DFT results

Task: estimate the RPBE result for WMoBi2Cl2 [P-6m2, no. 187] (remark: another spin order may be lower).
Answer: net moment per formula unit 1.25 μB

Q: What does DFT-PBEsol give for Fe3Co2Pt [P4/mmm, no. 123] (remark: another spin order may be lower)?
A: The net moment per formula unit is 11.86 μB.